{"compound": "Ti2TaVN2", "space_group": "P4mm", "system": "-0.5% biaxial strain in the (100) plane", "method": "PBEsol+DMFT", "largest lasting magnetic moment of any d shell in the paramagnetic regime [μB]": 0.222, "maximum equal-time d-shell moment [μB]": 1.827, "quasiparticle mass enhancement": 1.211}
{"compound": "cubic perovskite BaMoO3", "space_group": "Pm-3m", "system": "Ge atom occupying a Mo lattice site, 25% Ge", "method": "PBEsol+DMFT", "largest lasting magnetic moment of any d shell in the paramagnetic regime [μB]": 0.807, "maximum equal-time d-shell moment [μB]": 1.865}
{"compound": "Ta3Ru4Cu", "space_group": "Pmmm", "system": "neutral missing Cu atom, 32-atom cell", "method": "PBEsol+DMFT", "largest lasting magnetic moment of any d shell in the paramagnetic regime [μB]": 0.079, "maximum equal-time d-shell moment [μB]": 1.492}
{"compound": "Rb2NbCl6", "space_group": "Fm-3m", "system": "on the lattice of Rb2NbBr6", "method": "PBEsol+DMFT", "largest lasting magnetic moment of any d shell in the paramagnetic regime [μB]": 0.924, "maximum equal-time d-shell moment [μB]": 1.585}